Simulation summary

ordered CdTe0.875S0.125 (F-43m) was studied in DFT (r2SCAN), where its unit cell volume equals 2170 Å³ and its number of atoms in the cell equals 64.
Au2IrV2C5 (Imm2) was studied in DFT (PBE), where its volume of the conventional unit cell (Z = 2) equals 216.0 Å³.
Li2Ba2BiAs (P-6m2) was studied in PET-OMat-S+D3(BJ) (machine-learned potential), where its unit cell volume equals 175.9 Å³ and its number of formula units Z equals 1.
LiMg2GaS4 (I-42m) was studied in r2SCAN+rVV10, where its unit cell volume (Z = 2) equals 339.0 Å³.